First-principles data

AM05 run on GaAlAs2 (P3m1) finished: unit cell volume = 183.2 Å³, number of atoms in the cell = 8